DFT results

With r2SCAN+rVV10, with independent particles, we obtain for Sb3Te2 in R-3m a film's extinction coefficient k at 193 nm of 1.57 and a film's refractive index n at 193 nm of 1.30.

Calculations on MgZrAl2 in P4/mmm with r2SCAN, with independent particles yield a film's extinction coefficient k at 193 nm of 2.81, a film's refractive index n at 193 nm of 1.15 and a thickness for an optical density of 3 at 193 nm of 39 nm.

Calculations on orthorhombic ZrGe2 in #63 with r2SCAN, with independent particles yield a film's extinction coefficient k at 193 nm of 2.87, a film's refractive index n at 193 nm of 1.34 and a thickness for an optical density of 3 at 193 nm of 38 nm.

Calculations on Ca3MgTeSeBr4 in R3m with r2SCAN with the gap of HSE06, with independent particles yield a film's extinction coefficient k at 193 nm of 1.35 and a film's refractive index n at 193 nm of 2.36.

With r2SCAN, with independent particles, we obtain for orthorhombic W2Mo3Si3 in #72 a film's extinction coefficient k at 193 nm of 2.11, a film's refractive index n at 193 nm of 2.19 and a thickness for an optical density of 3 at 193 nm of 49 nm.

Calculations on tetragonal TaVO4 in #109 with r2SCAN+U with the gap of HSE06, with independent particles yield a film's extinction coefficient k at 193 nm of 0.94 and a film's refractive index n at 193 nm of 2.64.

Calculations on orthorhombic TiTaB2 in #38 with r2SCAN, with independent particles yield a film's extinction coefficient k at 193 nm of 2.13, a film's refractive index n at 193 nm of 2.10 and a thickness for an optical density of 3 at 193 nm of 49 nm.